DFT results

- triclinic ordered Hf$_{0.5}$Ti$_{0.5}$Nb$_{0.5}$Ta$_{0.5}$C$_2$ (P-1), -2.4% biaxial strain in the (100) plane: GGA-PBEsol DOS near E$_F$ (about ±0.4 eV) 0.283 states/eV per atom, strain-induced change in total energy 25.25 meV per atom, average in-plane stress (tensile positive) -15.95 GPa
- CoIrNiPtCu6 (Pm), 1 + 1 superlattice: GGA-PBEsol DOS near E$_F$ (about ±0.4 eV) 0.753 states/eV per atom, spin polarization ratio near the Fermi energy -21.93 %, largest atomic spin magnetic moment 1.320 μB
- monoclinic WOBr$_2$I$_2$ (C2/m), Se$_\text{Br}$ defect, 1 in 10: HSE06 DOS near E$_F$ (about ±0.4 eV) 0.178 states/eV per atom
- orthorhombic ordered LaRh$_2$Ga$_{1.5}$Al$_{0.5}$ (C222), Si$_\text{Ga}$ defect (5-fold site), 1 in 9: GGA-PBEsol DOS near E$_F$ (about ±0.4 eV) 0.556 states/eV per atom
- tetragonal Ca$_2$CoSn$_8$ (P4/mmm), V$_\text{Sn}^{0}$ defect (site 2 of 3), 33-atom cell: r²SCAN DOS near E$_F$ (about ±0.4 eV) 0.462 states/eV per atom
- monoclinic Ir$_3$Cu (C2/m), V$_\text{Ir}^{0}$ defect (next to 4 Cu and 8 Ir), 36-atom cell: r²SCAN DOS near E$_F$ (about ±0.4 eV) 0.926 states/eV per atom
- TaNb4 (P-1): GGA-PBEsol DOS near E$_F$ (about ±0.4 eV) 1.392 states/eV per atom, highest Γ-point phonon frequency of the simulation cell 197.6 cm-1
- triclinic Sc$_4$BBr$_3$Cl$_2$ (P-1): OFR2 DOS near E$_F$ (about ±0.4 eV) 0.393 states/eV per atom
- monoclinic Ti$_4$Nb$_3$N$_7$ (C2/m), V$_\text{N}^{0}$ defect (site 2 of 4), 42-atom cell: GGA-PBEsol DOS near E$_F$ (about ±0.4 eV) 0.412 states/eV per atom
- monoclinic WAs$_2$ (C2/m): mBEEF DOS near E$_F$ (about ±0.4 eV) 0.384 states/eV per atom
- Heusler MnCo$_2$Sn, As$_\text{Mn}$ defect, 1 in 8: r²SCAN DOS near E$_F$ (about ±0.4 eV) 0.459 states/eV per atom, spin polarization ratio near the Fermi energy 3.47 %, net spin magnetisation per cell 39.43 μB, largest atomic spin magnetic moment 3.554 μB
- monoclinic TaPt$_3$Se$_8$ (C2/m), at 6 GPa: rVV10 DOS near E$_F$ (about ±0.4 eV) 0.368 states/eV per atom